r2SCAN+rVV10 gives InTlSe2 (#160) a heat of formation of -0.65 eV/atom.